DFT results

[DFT-r2SCAN] tetragonal ZrHf3C2N2 (I4/mmm, #139): cell volume V = 193.6 Å³, number of formula units Z = 2
[DFT-PBEsol] monoclinic NbCaBa2Se6 (C2/m, #12): cell volume V = 557.1 Å³, number of formula units Z = 2
[SevenNet-0 (machine-learned potential)] monoclinic ZrMgO3 (Cm, #8): cell volume V = 374.3 Å³, number of atoms in the cell = 30
[r²SCAN+rVV10] orthorhombic LaCaLiSe3 (Cmcm, #63): cell volume V = 627.4 Å³, number of formula units Z = 4, volume per atom = 26.14 Å³
[DFT-PBE] hexagonal CoRh (P-6m2, #187): cell volume V = 25.66 Å³, number of formula units Z = 1
[rev-vdW-DF2] VNO2F6 (Cmmm): cell volume V (20 atoms) = 249.6 Å³
[DFT-r2SCAN] rhombohedral Ag2CuSn3 (R-3c, #167): cell volume V (hexagonal axes) = 779.5 Å³, number of formula units Z = 6
[DFT-r2SCAN] Sr2CaCu2O4Cl2 (I4/mmm): cell volume V = 339.0 Å³, number of atoms in the cell = 22, volume per atom = 15.41 Å³
[rev-vdW-DF2] orthorhombic TaBiSn2O6 (Pmm2, #25): cell volume V (10 atoms) = 165.7 Å³
[PET-OMAD-S (machine-learned potential)] trigonal B3NPAs (P3m1, #156): cell volume V = 62.14 Å³, number of formula units Z = 1
[DFT-PBEsol] Pb2SnTiO6 (P4/mmm): cell volume V = 128.1 Å³, number of formula units Z = 1
[SevenNet-0 (machine-learned potential)] trigonal Ga2YLaO6 (P-3m1, #164): cell volume V (Z = 1) = 135.9 Å³, volume per atom = 13.59 Å³